compound  symmetry  functional  Ti 3d partial density of states at the Fermi level per eV per Ti atom  Ru 4d partial density of states at the Fermi level per eV per Ru atom  Rh 4d partial density of states at the Fermi level per eV per Rh atom
RhRu$_{2}$Ti$_{3}$  P4/mmm  DFT (r2SCAN)  0.57  0.22  0.64